G0W0+BSE run on RuO₄ (ruthenium(VIII) oxide) (C2/c, monoclinic), biaxial ε_∥ = -2%, (100) plane finished: energy of the first bright exciton = 3.740 eV
HSE06+BSE run on O3-sodium cobalt oxide finished: energy of the first bright exciton = 3.681 eV